First-principles data

formula  symmetry  case  functional  result
tetragonal yttrium oxyfluoride  -  (101) slab, terminated by OF over Y, from the bulk band edges  DFT-HSE06  VBM depth below vacuum 7.1 eV
Ag2CdSiSeTe3  Cm  -3.6% biaxial strain in the (100) plane  PET-OMat-S (machine-learned potential)  atomic volume 30 Å³ per atom
SrRuZnGa2  P4/mmm  -  DFT-r2SCAN  worst-axis resistivity scaling figure of merit ρ0 × λ 34.7 ×10⁻¹⁶ Ω m²
BaIn6Sn  P4/mmm  -  DFT-r2SCAN  elastic constant C11 52.0 GPa; elastic constant C12 43.6 GPa; elastic constant C13 25.4 GPa; elastic constant C33 68.1 GPa; elastic constant C44 22.1 GPa; elastic constant C66 7.1 GPa